Calculations on tetragonal PdGaAl (I4mm, tetragonal) with r2SCAN yield a cell volume (Z = 2) of 89.86 Å³.
With HSE06, we obtain for Ga4GeSb2Te (I-42m) a unit cell volume of 446.1 Å³ and a number of atoms in the cell of 16.
With rev-vdW-DF2, we obtain for HfTiVSe6 (P3m1) a unit cell volume (Z = 1) of 198.0 Å³ and a volume per atom of 22.00 Å³.
Calculations on NbCuZn (P-6m2) with vdW-DF3-opt1 yield a volume of the conventional unit cell of 42.42 Å³, a number of atoms in the cell of 3 and a volume per atom of 14.14 Å³.
With PBEsol, we obtain for NdZn3Pb (I4mm) a cell volume V of 206.9 Å³ and a number of formula units Z of 2.
Calculations on NaInGa2Br8 (P-3) with r2SCAN+rVV10 yield a unit cell volume (Z = 1) of 374.4 Å³.
With vdW-DF-cx, we obtain for CrPC (R-3m) a unit-cell volume (hexagonal axes, 18 atoms) of 193.6 Å³ and a volume per atom of 10.75 Å³.
Calculations on wurtzite boron nitride with LDA yield a volume of the unit cell of 23.17 Å³ and a number of atoms in the cell of 4.
Calculations on monoclinic RbNa<sub>3</sub>Ga<sub>4</sub>H<sub>4</sub> (Pm, monoclinic) with SevenNet-0 (machine-learned potential) yield a unit-cell volume of 249.8 Å³ and a number of formula units Z of 1.
With LDA, we obtain for Ni2PdCuIn2 (P-6m2) a volume of the unit cell of 85.58 Å³ and a number of formula units Z of 1.
With r2SCAN, we obtain for triclinic AgAu<sub>3</sub>Hg<sub>2</sub>O<sub>8</sub> (P-1, triclinic) a conventional cell volume of 185.0 Å³ and a number of formula units Z of 1.
Calculations on orthorhombic vanadium pentasulfide (Cmmm, orthorhombic) with PBE yield a cell volume of 307.6 Å³, a number of atoms in the cell of 14 and a volume per atom of 21.97 Å³.
Calculations on BeCo2O4 (Fd-3m) with r2SCAN+U+rVV10 yield a cell volume V (56 atoms) of 449.1 Å³.
Calculations on tetragonal BaCdSb<sub>2</sub> (I4/mmm, tetragonal) with PBEsol yield a unit-cell volume of 491.0 Å³ and a number of formula units Z of 4.
With HSE06, we obtain for GaNaTe2 (P-4m2) a conventional cell volume (Z = 1) of 137.3 Å³ and a volume per atom of 34.32 Å³.
With r2SCAN, we obtain for tetragonal Mg<sub>2</sub>TeF<sub>2</sub> (I4/mmm, tetragonal) a conventional cell volume of 153.3 Å³ and a number of atoms in the cell of 10.